Ta₄V₁₂Cr₃MnB₁₆ in I4/m by DFT-r2SCAN (remark: the magnetic order is undecided) -> total spin moment 0.60 μB per formula unit
barium iron copper arsenide BaFeCu₅As₂ in P4/mmm by r2SCAN+rVV10 -> total spin moment 0.00 μB per formula unit
hafnium nickel arsenide HfNiAs in P6₃/mmc by DFT-r2SCAN -> total spin moment 0.00 μB per formula unit
CeB₃C₃ in R3m by DFT-PBE -> total spin moment 0.00 μB per formula unit
intermetallic Ti₄FeIr in P4/mmm by DFT-r2SCAN -> total spin moment 0.2 μB per formula unit
thorium sesquisulfide (Th₂S₃) in Pnma by AM05 -> total spin moment 0.00 μB per formula unit
manganese platinum boride Mn₉Pt₂B₈ in I-4m2 by DFT-r2SCAN -> total spin moment 15.67 μB per formula unit
CsInBr2 in C2/c by DFT-r2SCAN -> total spin moment 0.00 μB per formula unit